Calculated properties

Ca$_{2}$V$_{3}$O$_{8}$ in C2/m was studied in r2SCAN+U, where its r2SCAN+U BTE phonon MFP at 50% thermal conductivity accumulation at 300 K equals 31.5 nm and its four-phonon contribution to the total scattering rate of heat-carrying phonons at 300 K (BTE, r2SCAN+U) equals 4.9 %.